Calculated properties

CuAgAl$_{10}$ (space group C2/m)
functional: PBEsol
cell volume V (Z = 2): 377.5 Å³

K$_6$CdO$_4$ (space group P6$_3$mc)
functional: r²SCAN
volume of the conventional unit cell: 429.7 Å³
number of atoms in the cell: 22

Cd$_5$ZnSe$_3$Te$_3$ (space group P3m1)
functional: LDA
volume of the conventional unit cell (12 atoms): 346.1 Å³

Pd3CuGe2 (space group Ibam)
functional: r²SCAN
unit cell volume (Z = 4): 358.1 Å³
volume per atom: 14.92 Å³

Ta4AsP3 (space group Cm)
functional: r2SCAN+SOC
volume of the unit cell: 257.8 Å³
number of formula units Z: 2

LiV3O8 (space group P21/m)
functional: BLYP
unit cell volume: 293.5 Å³
number of atoms in the cell: 24

Pr$_2$ZnSi (space group P4/mmm)
functional: PBEsol
unit cell volume: 88.44 Å³
number of formula units Z: 1

La$_2$Zn$_3$Al$_5$ (space group P-4m2)
functional: r²SCAN
unit cell volume (Z = 1): 201.8 Å³

Zn$_9$Li (space group P4/mmm)
functional: PBEsol
cell volume (10 atoms): 141.9 Å³

InGa$_5$BAs$_7$ (space group R3m)
functional: HSE12s
volume of the conventional unit cell (hexagonal axes): 936.5 Å³
number of formula units Z: 3

LaIr3B (space group P-6m2)
functional: PBEsol
unit cell volume (Z = 1): 76.20 Å³

La$_8$Rh$_5$Cu (space group I-4)
functional: r²SCAN
unit-cell volume: 735.0 Å³
number of atoms in the cell: 28

LiAg$_2$AsS$_4$ (space group I-42m)
functional: r²SCAN
unit cell volume (16 atoms): 356.2 Å³
volume per atom: 22.26 Å³

Ti$_2$Pt$_2$In (space group P4/mbm)
functional: PET-OMat-S (machine-learned potential)
unit-cell volume (10 atoms): 173.6 Å³
volume per atom: 17.36 Å³

Sc6NiRu2Ir3 (space group C2/m)
functional: r²SCAN
cell volume V: 391.3 Å³
number of formula units Z: 2
volume per atom: 16.30 Å³

InGaO$_3$ (space group R3c)
functional: PBE
unit cell volume (hexagonal axes, Z = 6): 343.1 Å³

LiLaScCd (space group F-43m)
functional: HSE03
unit-cell volume (16 atoms): 418.7 Å³

MgScCo$_2$Ni$_2$ (space group Imm2)
functional: PBEsol
volume of the conventional unit cell (12 atoms): 154.0 Å³

ordered In2Te0.25Se0.25S0.5 (space group Cm, no. 8)
functional: PET-OMAD-S (machine-learned potential)
unit cell volume (24 atoms): 619.4 Å³

Cd$_5$HgS$_6$ (space group Cm)
functional: PBE
cell volume (Z = 2): 629.9 Å³

BiPtTe (space group Pca2$_1$)
functional: r²SCAN
unit cell volume: 303.7 Å³
number of atoms in the cell: 12

Ta$_4$Mo (space group R-3m)
functional: optB86b-vdW
unit-cell volume (hexagonal axes): 260.8 Å³
number of formula units Z: 3

Lu$_2$TaIr$_5$Si$_2$ (space group P4/mbm)
functional: PBE
unit cell volume (Z = 2): 327.0 Å³

RhNi$_2$ (space group P-3m1)
functional: PBE
cell volume V: 36.73 Å³
number of formula units Z: 1
volume per atom: 12.24 Å³